tetragonal Ga₂Ir₂Fe₂AlZr in P4̄m2
functional: MACE-MPA-0 (machine-learned potential)
volume of the unit cell: 114.9 Å³
number of formula units Z: 1

rhombohedral AlInB₂N₄ in R3m
functional: PBE
volume of the unit cell (hexagonal axes): 227.1 Å³
number of formula units Z: 3

GaSiO3 in P-31m
functional: r2SCAN
volume of the unit cell: 114.8 Å³
number of formula units Z: 2

trigonal La₂CaTe₃ in P3̄m1
functional: PBEsol
volume of the unit cell (Z = 1): 192.8 Å³